D022 VNi3 | optB86b-vdW | spin magnetic moment μS on the vanadium atom 0.00 Bohr magnetons | spin magnetic moment μS on the nickel atom 0.00 Bohr magnetons